DFT-r2SCAN gives the Ni-Ga-Sn compound Ni6GaSn (space group P-6m2, hexagonal) an electrons per atom (filled shells, Sn 5s) of 1.4, a band centre from the Fermi level (filled shells, Sn 5s) of -8.82 eV, an electrons per atom (filled shells, Sn 5p) of 3.0 and a band centre from the Fermi level (filled shells, Sn 5p) of -4.58 eV.
DFT-r2SCAN gives the lanthanum platinum germanide La3PtGe2 (space group Pnma, orthorhombic) an electrons per atom (filled shells, La 5d) of 2.0, a band centre from the Fermi level (filled shells, La 5d) of -2.09 eV, an electrons per atom (filled shells, La 4f) of 0.2, a band centre from the Fermi level (filled shells, La 4f) of -1.64 eV, an electrons per atom (filled shells, Pt 5d) of 8.8 and a band centre from the Fermi level (filled shells, Pt 5d) of -3.70 eV.
r2SCAN+U+rVV10 gives RbLiMoCl6 (space group C2) an electrons per atom (filled shells, Rb 4p) of 6.0, a band centre from the valence band top (filled shells, Rb 4p) of -9.10 eV, an electrons per atom (filled shells, Mo 4d) of 4.4, an electrons per atom (filled shells, Cl 3p) of 5.5 and a band centre from the valence band top (filled shells, Cl 3p) of -2.04 eV.
DFT-r2SCAN predicts that the V-Mo-Ru compound V6MoRu (space group Amm2, orthorhombic) has an electrons per atom (filled shells, V 3d) of 3.9, a band centre from the Fermi level (filled shells, V 3d) of -1.52 eV, an electrons per atom (filled shells, Mo 4d) of 5.4, a band centre from the Fermi level (filled shells, Mo 4d) of -2.47 eV, an electrons per atom (filled shells, Ru 4d) of 7.3 and a band centre from the Fermi level (filled shells, Ru 4d) of -3.24 eV.
DFT-r2SCAN gives the barium palladium germanide Ba4Pd3Ge (space group Pmm2, orthorhombic) an electrons per atom (filled shells, Ba 5p) of 6.0, a band centre from the Fermi level (filled shells, Ba 5p) of -13.93 eV, an electrons per atom (filled shells, Pd 4d) of 9.6, a band centre from the Fermi level (filled shells, Pd 4d) of -2.55 eV, an electrons per atom (filled shells, Ge 4s) of 1.7 and a band centre from the Fermi level (filled shells, Ge 4s) of -7.88 eV.
DFT-r2SCAN predicts that ordered Ba2Sr0.75Ca0.25WO6 (space group P-1, triclinic) has an electrons per atom (filled shells, Ba 5p) of 5.9, a band centre from the valence band top (filled shells, Ba 5p) of -10.71 eV, an electrons per atom (filled shells, W 5d) of 3.0, a band centre from the valence band top (filled shells, W 5d) of -3.72 eV, an electrons per atom (filled shells, O 2p) of 5.1 and a band centre from the valence band top (filled shells, O 2p) of -1.70 eV.
DFT-r2SCAN gives cubic double perovskite WMgSr2O6 an electrons per atom (filled shells, W 5d) of 3.1, a band centre from the valence band top (filled shells, W 5d) of -4.34 eV, an electrons per atom (filled shells, O 2p) of 5.1 and a band centre from the valence band top (filled shells, O 2p) of -2.22 eV.
DFT-r2SCAN gives Ni2RhPt (space group I-4m2) an electrons per atom (filled shells, Ni 3d) of 8.7, a band centre from the Fermi level (filled shells, Ni 3d) of -2.10 eV, an electrons per atom (filled shells, Rh 4d) of 8.3, a band centre from the Fermi level (filled shells, Rh 4d) of -2.92 eV, an electrons per atom (filled shells, Pt 5d) of 9.0 and a band centre from the Fermi level (filled shells, Pt 5d) of -3.91 eV.
r2SCAN+rVV10 predicts that ordered NbTe1.5S0.5 (space group P3m1, trigonal) has an electrons per atom (filled shells, S 3p) of 4.4 and a band centre from the Fermi level (filled shells, S 3p) of -3.78 eV.
DFT-r2SCAN gives huntite-type HoAl3B4O12 an electrons per atom (filled shells, Ho 5d) of 1.1, a band centre from the valence band top (filled shells, Ho 5d) of -3.15 eV, an electrons per atom (filled shells, Al 3p) of 0.7, a band centre from the valence band top (filled shells, Al 3p) of -4.46 eV, an electrons per atom (filled shells, B 2p) of 1.0 and a band centre from the valence band top (filled shells, B 2p) of -4.72 eV.
r2SCAN+rVV10 predicts that Au2SbTe2 (space group P-3m1) has an electrons per atom (filled shells, Au 5d) of 9.6, a band centre from the Fermi level (filled shells, Au 5d) of -4.85 eV, an electrons per atom (filled shells, Sb 5s) of 1.9, a band centre from the Fermi level (filled shells, Sb 5s) of -9.20 eV, an electrons per atom (filled shells, Sb 5p) of 3.3 and a band centre from the Fermi level (filled shells, Sb 5p) of -3.44 eV.
DFT-r2SCAN predicts that the Pd-Pt-Bi compound Pd4PtBi (space group C2/m, monoclinic) has an electrons per atom (filled shells, Bi 6p) of 2.9 and a band centre from the Fermi level (filled shells, Bi 6p) of -4.72 eV.
r2SCAN+U predicts that BaCuSe2O6 (space group Pmn2_1, orthorhombic) has an electrons per atom (filled shells, O 2p) of 5.0 and a band centre from the valence band top (filled shells, O 2p) of -2.82 eV.
DFT-r2SCAN gives the dysprosium rhodium carbide Dy8Rh5C12 (space group C2/m, monoclinic) an electrons per atom (filled shells, Dy 5d) of 1.9, a band centre from the Fermi level (filled shells, Dy 5d) of -3.56 eV, an electrons per atom (filled shells, Rh 4d) of 8.2, a band centre from the Fermi level (filled shells, Rh 4d) of -2.68 eV, an electrons per atom (filled shells, C 2p) of 3.1 and a band centre from the Fermi level (filled shells, C 2p) of -5.22 eV.
DFT-r2SCAN gives K2BaHgF6 (space group P21/c) an electrons per atom (filled shells, F 2p) of 5.8 and a band centre from the valence band top (filled shells, F 2p) of -1.82 eV.
DFT-r2SCAN gives Ta6CN2 (space group P-31m, trigonal) an electrons per atom (filled shells, Ta 5d) of 3.7, a band centre from the Fermi level (filled shells, Ta 5d) of -3.07 eV, an electrons per atom (filled shells, C 2p) of 3.3, a band centre from the Fermi level (filled shells, C 2p) of -4.92 eV, an electrons per atom (filled shells, N 2p) of 4.1 and a band centre from the Fermi level (filled shells, N 2p) of -6.72 eV.
DFT-r2SCAN gives ordered BaMg2In1.5Al0.5 (space group P-4m2, tetragonal) an electrons per atom (filled shells, Al 3p) of 2.8 and a band centre from the Fermi level (filled shells, Al 3p) of -1.64 eV.
r2SCAN+rVV10 gives the lithium barium chloride Li2BaCl4 (space group I-42d, tetragonal) an electrons per atom (filled shells, Ba 5p) of 6.0, a band centre from the valence band top (filled shells, Ba 5p) of -10.30 eV, an electrons per atom (filled shells, Cl 3p) of 5.8 and a band centre from the valence band top (filled shells, Cl 3p) of -1.09 eV.
DFT-r2SCAN gives BaMg2(PO4)2 (space group R-3) an electrons per atom (filled shells, Ba 5p) of 6.0, a band centre from the valence band top (filled shells, Ba 5p) of -10.06 eV, an electrons per atom (filled shells, P 3p) of 1.1, a band centre from the valence band top (filled shells, P 3p) of -4.89 eV, an electrons per atom (filled shells, O 2p) of 5.2 and a band centre from the valence band top (filled shells, O 2p) of -2.57 eV.
DFT-r2SCAN predicts that the Ca-Cu-Sn compound Ca2Cu2Sn (space group Immm, orthorhombic) has an electrons per atom (filled shells, Cu 3d) of 9.8, a band centre from the Fermi level (filled shells, Cu 3d) of -3.20 eV, an electrons per atom (filled shells, Sn 5s) of 1.6, a band centre from the Fermi level (filled shells, Sn 5s) of -7.68 eV, an electrons per atom (filled shells, Sn 5p) of 4.1 and a band centre from the Fermi level (filled shells, Sn 5p) of -2.45 eV.
DFT-r2SCAN predicts that RbK3Os2O6 (space group P-3) has an electrons per atom (filled shells, Rb 4p) of 6.0, a band centre from the valence band top (filled shells, Rb 4p) of -10.74 eV, an electrons per atom (filled shells, K 3p) of 6.0, a band centre from the valence band top (filled shells, K 3p) of -13.75 eV, an electrons per atom (filled shells, Os 5d) of 5.6 and a band centre from the valence band top (filled shells, Os 5d) of -3.73 eV.
r2SCAN+rVV10 predicts that Ba2ScAg3Sb4 (space group P-4m2) has an electrons per atom (filled shells, Ba 5p) of 6.0, a band centre from the Fermi level (filled shells, Ba 5p) of -14.44 eV, an electrons per atom (filled shells, Sc 3d) of 1.9, a band centre from the Fermi level (filled shells, Sc 3d) of -2.18 eV, an electrons per atom (filled shells, Ag 4d) of 9.8 and a band centre from the Fermi level (filled shells, Ag 4d) of -5.51 eV.
DFT-r2SCAN predicts that the cesium tin fluoride CsSnF3 (space group Pnma, orthorhombic) has an electrons per atom (filled shells, Cs 5p) of 5.9, a band centre from the valence band top (filled shells, Cs 5p) of -6.70 eV, an electrons per atom (filled shells, Sn 5s) of 1.6, a band centre from the valence band top (filled shells, Sn 5s) of -3.20 eV, an electrons per atom (filled shells, Sn 5p) of 1.0 and a band centre from the valence band top (filled shells, Sn 5p) of -2.89 eV.
DFT-r2SCAN predicts that the magnesium platinum gallium boride Mg2Pt5GaB2 (space group P4/mbm, tetragonal) has an electrons per atom (filled shells, B 2p) of 2.7 and a band centre from the Fermi level (filled shells, B 2p) of -5.76 eV.
DFT-r2SCAN predicts that the Cs-K-Ga compound CsK2Ga9 (space group I-4m2, tetragonal) has an electrons per atom (filled shells, Cs 5p) of 5.9, a band centre from the valence band top (filled shells, Cs 5p) of -10.04 eV, an electrons per atom (filled shells, K 3p) of 6.0, a band centre from the valence band top (filled shells, K 3p) of -15.71 eV, an electrons per atom (filled shells, Ga 4s) of 1.1 and a band centre from the valence band top (filled shells, Ga 4s) of -6.32 eV.
DFT-r2SCAN gives the strontium cobalt nitride Sr5Co2N4 (space group P4/ncc, tetragonal) an electrons per atom (filled shells, Co 3d) of 7.6, a band centre from the valence band top (filled shells, Co 3d) of -1.72 eV, an electrons per atom (filled shells, N 2p) of 4.7 and a band centre from the valence band top (filled shells, N 2p) of -2.20 eV.
DFT-r2SCAN gives the barium rhodium oxide BaRhO2 (space group Cmcm, orthorhombic) an electrons per atom (filled shells, Ba 5p) of 5.9, a band centre from the Fermi level (filled shells, Ba 5p) of -12.59 eV, an electrons per atom (filled shells, Rh 4d) of 7.6, a band centre from the Fermi level (filled shells, Rh 4d) of -2.60 eV, an electrons per atom (filled shells, O 2p) of 5.0 and a band centre from the Fermi level (filled shells, O 2p) of -4.04 eV.
r2SCAN+U predicts that Ag2CuMnO4 (space group P2/m) has an electrons per atom (filled shells, Ag 4d) of 9.7, a band centre from the valence band top (filled shells, Ag 4d) of -4.19 eV, an electrons per atom (filled shells, Cu 3d) of 9.2, a band centre from the valence band top (filled shells, Cu 3d) of -4.26 eV, an electrons per atom (filled shells, Mn 3d) of 4.8 and a band centre from the valence band top (filled shells, Mn 3d) of -5.23 eV.
r2SCAN+U+rVV10 predicts that RbNaFe2Br8 (space group C2/m) has an electrons per atom (filled shells, Rb 4p) of 6.0, a band centre from the valence band top (filled shells, Rb 4p) of -9.36 eV, an electrons per atom (filled shells, Fe 3d) of 5.9, a band centre from the valence band top (filled shells, Fe 3d) of -5.43 eV, an electrons per atom (filled shells, Br 4p) of 5.5 and a band centre from the valence band top (filled shells, Br 4p) of -1.34 eV.
DFT-r2SCAN gives the scandium palladium germanide ScPdGe (space group P-62m, hexagonal) an electrons per atom (filled shells, Ge 4p) of 3.2 and a band centre from the Fermi level (filled shells, Ge 4p) of -3.05 eV.
r2SCAN+rVV10 gives Mg3Rb2GeP4 (space group C222, orthorhombic) an electrons per atom (filled shells, Rb 4p) of 6.0, a band centre from the valence band top (filled shells, Rb 4p) of -11.26 eV, an electrons per atom (filled shells, Ge 4s) of 1.3, a band centre from the valence band top (filled shells, Ge 4s) of -9.40 eV, an electrons per atom (filled shells, Ge 4p) of 2.6 and an electrons per atom (filled shells, P 3p) of 4.5.
r2SCAN+U gives the potassium titanium vanadium fluoride KTiVF6 (space group C2/c, monoclinic) an electrons per atom (filled shells, K 3p) of 6.0, a band centre from the valence band top (filled shells, K 3p) of -13.59 eV, an electrons per atom (filled shells, Ti 3d) of 1.9, a band centre from the valence band top (filled shells, Ti 3d) of -4.11 eV, an electrons per atom (filled shells, V 3d) of 3.4 and a band centre from the valence band top (filled shells, V 3d) of -0.72 eV.